Q: What does PBEsol+DMFT at 600 K with a fixed double counting give for hafnium titanium carbide (Hf4TiC5) [I4/m, no. 87]?
A: The magnetic ions' share of the states at the poorer edge of the gap by DMFT, taken as 0 if there is no gap or a wide band sets it is 0.00 % and the electronic heat capacity coefficient by DMFT is 3.2 mJ/(mol K²).

Q: What does r2SCAN+rVV10 give for bismuth scandium telluride (BiScTe3) [R3m, no. 160]?
A: The vibrational entropy (50 K) is 42.0 J/(mol K), the vibrational entropy (100 K) is 100.5 J/(mol K), the vibrational entropy (200 K) is 177.0 J/(mol K), the vibrational entropy (298 K) is 224.5 J/(mol K), the vibrational entropy (600 K) is 310.5 J/(mol K) and the vibrational entropy (1000 K) is 374.0 J/(mol K).

Task: estimate the r²SCAN result for platinum zirconium nitride (PtZr6N4) [Cmcm, no. 63].
Answer: energy above hull 24 meV/atom, cohesive energy 7.02 eV/atom, states at Fermi level 0.38 per eV per atom, unenhanced Sommerfeld coefficient 9.8 mJ/(mol K²), density 8.37 g/cm³ and formation energy with spin-orbit coupling -1.658 eV/atom

Q: What does r²SCAN give for zirconium tungsten nitride (Zr3WN6) [Cmc2_1, no. 36]?
A: The isochoric heat capacity (50 K) is 25 J/(mol K), the isochoric heat capacity (100 K) is 73 J/(mol K), the isochoric heat capacity (200 K) is 142 J/(mol K), the isochoric heat capacity (298 K) is 182 J/(mol K), the isochoric heat capacity (600 K) is 227 J/(mol K) and the isochoric heat capacity (1000 K) is 241 J/(mol K).

Q: What does PBEsol+DMFT give for ruthenium silicide (Ru3Si) [Fm-3m, no. 225]?
A: The electronic heat capacity coefficient γ is 30.576 mJ/(mol K²).

Task: estimate the r2SCAN+rVV10 result for cesium copper americium selenide (CsCuAm2Se4) [Cmcm, no. 63].
Answer: energy above hull 0.0 meV/atom, cohesive energy 4.16 eV/atom, states at Fermi level 0.62 per eV per atom, unenhanced Sommerfeld coefficient 11.76 mJ/(mol K²), density 7.40 g/cm³ and formation energy with spin-orbit coupling -1.554 eV/atom

Q: What does r²SCAN give for co-substituted Ag9In4 (Au on 7/36 Ag sites, Pb on 3/16 In sites) (remark: it fails the test of stability)?
A: The volume change on forming from the elements is -5.08 %, the heat of formation is -0.0690 eV/atom and the energy above competing phases is 0.051 eV/atom.

Q: What does PBEsol, quasi-harmonic to first order, at constant pressure, with the electrons' part, if any give for ReN2 [P21/c]?
A: The heat capacity at constant pressure at 300 K by PBEsol is 46.2 J/(mol K).